Calculated properties

Im-3m Nb(110) on Ia-3 Gd2O3(110) was studied in r2SCAN+rVV10 (remark: this method failed a lab check: work of separation), where its work of separation equals 1.56 J m⁻².
Sc4RhAl3 [P4/mmm] was studied in r²SCAN, where its optical absorption per unit volume of a small spherical particle in water between 400 and 700 nm equals 15 μm²/μm³ and its optical absorption per unit volume of a small spherical particle in water between 700 and 1350 nm equals 3.7 μm²/μm³.
Within r²SCAN, monoclinic TiAg3Br2F6 [C2/m, No. 12] is found to have an atomic volume of 17.2 Å3/atom.
Within r²SCAN, cubic Sc-Ni-Al compound ScNi4Al [F-43m, No. 216] is found to have an unscreened Drude plasma energy of 3.70 eV, a lowest bulk plasmon energy of 12.87 eV, a negative of the ratio of the real to the imaginary part of the permittivity at 633 nm of 0.37, an α_s (opaque sample) of 37 %, a VLT (10 nm film) of 30 % and a mean imaginary part of the interband dielectric function from 800 to 2500 nm of 52.
Within MACE-MPA-0 (machine-learned potential), orthorhombic Ta-Mn-Al compound Ta2Mn3Al [Cmmm, No. 65] is found to have an atomic volume of 13.8 Å3/atom.
Within r2SCAN+U+rVV10, cubic Cs2GaVCl6 (cesium gallium vanadium chloride) [Fm-3m, No. 225] is found to have a net magnetic moment μ of 0.00 μB/atom.
L12 Ir3Ta (at 600 K) was studied in r²SCAN (remark: metallic, and in good metals electrons carry most of the heat; by r2SCAN, their part is 94 W/(m K) at 300 K; the lattice part leaves out scattering by electrons, so may be too high), where its phonon thermal conductivity (κ_ph) equals 17 W m-1 K-1, its lattice thermal conductivity κ_pure of isotopically pure material equals 17 W m-1 K-1, its phonon thermal conductivity for a grain size of 100 nm equals 13 W m-1 K-1, its thermal diffusivity due to phonons equals 6.0 mm²/s, its isochoric heat capacity Cv equals 2.77 MJ/(m³ K) and its heat-capacity-weighted anharmonic phonon linewidth as a percentage of frequency equals 0.48.
Within HSE06, monoclinic Rb3YAc2O6 (rubidium yttrium actinium oxide) [C2/m, No. 12] is found to have a calculated band-gap energy of 4.48 eV.
tetragonal K-Ga compound KGa3 [I-4m2, No. 119] was studied in r²SCAN (remark: signs depend on the cell's orientation), where its piezo coefficient d15 equals 4.4 pC/N and its piezo coefficient d31 equals -0.1 pC/N.
In experiments on UB12 (Fm-3m), the formation enthalpy is -433.2 kJ/mol (298 K). Within r²SCAN, cubic UB12 (uranium boride) [Fm-3m, No. 225] is found to have an E_f of -0.28 eV per atom.
Within r²SCAN, the (101) surface plane of tetragonal NdFe2Si2 (neodymium iron silicide) [I4/mmm, No. 139] (top layer half a layer of Nd, then Fe) (remark: 4f moments left out) is found to have an on-site magnetic moment μ of the outermost Fe atoms of 2.57 Bohr magnetons.
triclinic MoRbH2Cl8 [P-1, No. 2] was studied in r2SCAN+U+rVV10 shifted to the HSE06 gap, where its calculated absorption onset energy minus bandgap equals 0.10 eV, its photon energy hν at the 10 per micron onset of direct absorption equals 2.56 eV, its α_direct at λ = 589 nm equals 5.9 per μm and its ideal solar conversion efficiency of a 0.5 micron thick PV cell without phonon-assisted absorption equals 27.3 %.
cubic Ta-Ni-Cu compound TaNiCu4 [F-43m, No. 216] was studied in MS1, where its atomic volume equals 12.1 Å3/atom.
Within r²SCAN, amorphous Co63Zr12B25 alloy (remark: a learned potential made the glass) is found to have a density of 7.856 g/cm³ and a formation energy E_f of -0.118 eV per atom.
Al in dilute solid solution in tetragonal NbP (niobium phosphide) [I41md, No. 109] was studied in r²SCAN (remark: it replaces Nb), where its solution energy referenced to the solute chemical potential at saturation equals 2.30 eV and its volume change equals 0.4 Å³ per solute atom.
rhombohedral NiMoF6 (nickel molybdenum fluoride) [R-3, No. 148] was studied in MACE-MPA-0 (machine-learned potential), where its atomic volume equals 14.3 Å3/atom.